Crystal  Space group  Case  Functional  Remark  Result
Cu4TiTe4  I-42m  +1.5% uniaxial strain along [110], other dimensions held  PBEsol  without LO-TO splitting  top zone-centre optical mode 279 cm⁻¹
SiWO5  C2/c  vanadium at the silicon position, 1 in 4  RS-DDH  doubtful: the moment doesn't fit the electron count, so bands are partly filled on this k-mesh  theoretical maximum bandgap in the neighbourhood of the Fermi energy 3.201 eV; theoretical highest occupied to lowest unoccupied eigenvalue gap 0.000 eV; M_tot per cell 0.500 μ_B; max. atomic spin moment ms 0.148 μ_B
CuMg2InSe4 (010)  Cm  -  r2SCAN  -  surface energy γ 0.45 J m⁻²
Mg8PtZn2  C2/m  -  r2SCAN  -  first-neighbor distance r(Mg–Pt) 2.67 Å; first-neighbor distance r(Mg–Zn) 2.76 Å
LaCo2Ru  R3m  -  r2SCAN  -  mean Bader atomic volume of lanthanum 23.5 Å3; mean Bader atomic volume of cobalt 16.1 Å3; mean Bader atomic volume of ruthenium 21.6 Å3
ZrPtZnIn  F-43m  -  r2SCAN  -  number of electrons in occupied 4d states per Zr atom 3.3; occupied Zr 4d band center relative to the Fermi level -3.08 eV; number of electrons in occupied 5d states per Pt atom 9.0; occupied Pt 5d band center relative to the Fermi level -4.12 eV; number of electrons in occupied 3d states per Zn atom 9.9; occupied Zn 3d band center relative to the Fermi level -8.27 eV
InGeSe3  R-3  temperature: 300  Boltzmann equation in r²SCAN+rVV10  -  average lattice thermal conductivity at 300 K from the Boltzmann transport equation with r2SCAN 3.50 W/m-K; κ_lat along the lowest-conductivity axis (T = 300 K, BTE, r²SCAN) 1.20 W/m-K; lattice thermal conductivity anisotropy ratio κ_max/κ_min at 300 K (BTE, r2SCAN) 3.88; mean relative phonon linewidth at 300 K (BTE, r2SCAN) 1.85 %; proportion of κL due to wave-like phonon tunnelling at 300 K (Boltzmann equation, r2SCAN) 3.33 %
NaSO4  P-1  -  HSE06+BSE  -  binding energy E_bind of the lowest momentum-direct exciton 4.413 eV; lowest dipole-allowed exciton energy 5.659 eV; strong-absorption onset (α = 10 μm⁻¹) 5.526 eV
ThPdIn  P-62m  -  r2SCAN  -  ΔEf -0.81 eV atom⁻¹
Cs8Au5I  I-4  -  r2SCAN  -  mean Bader atomic volume of cesium 41.7 Å3; mean Bader atomic volume of gold 52.4 Å3; mean Bader atomic volume of iodine 58.5 Å3
Ca3Pd2Sb2  Pbcm  -  r2SCAN  -  Vzz(Pd) 20.2 ×10²¹ V/m²; electric field gradient asymmetry η at the palladium nucleus 0.06; abs(CQ) for Pd 322 MHz; highest nuclear quadrupole resonance frequency of palladium 96.7 MHz
strontium hexafluorogermanate  Fm-3m  n-type carriers  r²SCAN+SOC  -  Seebeck coefficient at 300 K and a carrier concentration of 1e+18 cm⁻³ -436 uV/K; Seebeck coefficient at 300 K and a carrier concentration of 1e+19 cm⁻³ -243 uV/K; Seebeck coefficient at 300 K and a carrier concentration of 1e+20 cm⁻³ -86 uV/K